Calculated properties

Q: What does r2SCAN+U give for cubic Fe1 K2 O6 Pu1 (Fm-3m, no. 225)?
A: The mean Bader charge (K) is 0.84 e, the mean Bader charge (Fe) is 1.96 e, the mean Bader charge (Pu) is 2.72 e and the mean Bader charge (O) is -1.06 e.